First-principles data

- HgBe<sub>4</sub>STe<sub>4</sub> (R3m, No. 160): r2SCAN volume of the conventional unit cell (hexagonal axes, Z = 3) 695.9 Å³
- Hg<sub>3</sub>Bi<sub>2</sub> (Pn-3m, No. 224): LDA volume of the conventional unit cell 324.7 Å³, number of atoms in the cell 10, volume per atom 32.47 Å³
- CaRh<sub>2</sub>O<sub>4</sub> (Fd-3m, No. 227): SevenNet-0 (machine-learned potential) volume of the conventional unit cell 722.6 Å³, number of atoms in the cell 56
- LaNi12B6 (Cmc21): revPBE+D3 volume of the conventional unit cell 756.2 Å³, number of atoms in the cell 76
- Pb2Hg4O(NO3)6 (Fd-3m): r2SCAN volume of the conventional unit cell 3745 Å³, number of formula units Z 8, volume per atom 15.10 Å³
- SrPdBi (Pnma): r2SCAN volume of the conventional unit cell (Z = 4) 317.6 Å³
- LiSc(SO<sub>4</sub>)<sub>2</sub> (R3, No. 146): r²SCAN+rVV10 volume of the conventional unit cell (hexagonal axes) 498.2 Å³, number of formula units Z 3
- Dy<sub>5</sub>Mn<sub>4</sub>Co<sub>15</sub>B<sub>6</sub> (P6/mmm, No. 191): PBE volume of the conventional unit cell 366.3 Å³, number of atoms in the cell 30
- Ge<sub>2</sub>Te (C2/m, No. 12): PBEsol volume of the conventional unit cell (24 atoms) 635.9 Å³
- ScInHfS5 (I41/amd): r²SCAN+rVV10 volume of the conventional unit cell 2950 Å³, number of formula units Z 16
- K<sub>2</sub>PdBr<sub>6</sub> (potassium hexabromopalladate(IV)) (R-3, No. 148): HSE06+D3(BJ) volume of the conventional unit cell (hexagonal axes) 771.1 Å³, number of formula units Z 3
- TiCu<sub>3</sub>Al (Cmcm, No. 63): PBEsol volume of the conventional unit cell (Z = 4) 256.7 Å³
- BC<sub>2</sub>N (Pmm2, No. 25): r²SCAN+D4 volume of the conventional unit cell (4 atoms) 23.36 Å³
- MoReS<sub>4</sub> (P-6m2, No. 187): rev-vdW-DF2 volume of the conventional unit cell (6 atoms) 106.1 Å³
- La<sub>2</sub>GaAl<sub>2</sub>Ge (P-6m2, No. 187): PET-MAD-S 1.6 (machine-learned potential) volume of the conventional unit cell (Z = 1) 144.2 Å³
- IrCuB (Fdd2, No. 43): PET-MAD-S 1.6 (machine-learned potential) volume of the conventional unit cell 560.7 Å³, number of formula units Z 16
- CsCl-type ScPd: r2SCAN volume of the conventional unit cell 35.74 Å³, number of formula units Z 1
- Cd2GeSe4 (I-42m): HSE06 volume of the conventional unit cell (14 atoms) 407.4 Å³
- La<sub>4</sub>Pt<sub>3</sub> (I-43d, No. 220): PBE volume of the conventional unit cell (28 atoms) 773.9 Å³
- ZnAl<sub>2</sub> (P-3m1, No. 164): r2SCAN volume of the conventional unit cell (3 atoms) 46.47 Å³
- Pr<sub>2</sub>ThS<sub>5</sub> (Pnma, No. 62): r2SCAN volume of the conventional unit cell 768.3 Å³, number of atoms in the cell 32
- TiF2Br2 (Cmmm): PBE+D3(BJ) volume of the conventional unit cell 244.6 Å³, number of atoms in the cell 10, volume per atom 24.46 Å³
- LaNi (Cmcm): AM05 volume of the conventional unit cell 173.9 Å³, number of atoms in the cell 8, volume per atom 21.74 Å³
- BaTa<sub>2</sub>Se<sub>4</sub> (Pbcm, No. 57): HSE06 volume of the conventional unit cell 693.8 Å³, number of formula units Z 4